First-principles data

PBE+U predicts that Gd₄Pt₇Si₂ [Pbam] (remark: another spin order may be lower) has a magnetic moment per formula unit of 28.55 μB.
PBEsol gives TiNbMn4 [F-43m] (remark: another spin order may be lower) a magnetic moment per formula unit of 2.08 μB.
r²SCAN gives NiPt₂Zn [Cmmm] (remark: the magnetic order is undecided) a total magnetic moment of 1.1 μB per formula unit.
r²SCAN gives Mg₆Rh₅Au [Cmmm] a total spin moment per formula unit of 0.00 μB.
optB88-vdW predicts that SrCr₂C₂ [I4/mmm] (remark: another spin order may be lower) has a magnetic moment per formula unit of 0.68 μB.
r²SCAN predicts that YbCuSi [P6₃/mmc] has a total magnetization of 0.00 μB per formula unit.
PBEsol gives Hf₂WVO₈ [Cmmm] (remark: another spin order may be lower) a net magnetic moment of 2.91 μB/formula unit.
r²SCAN gives Fe₃Al₂Si₃ [P1̄] a net moment of 0.00 μB/formula unit.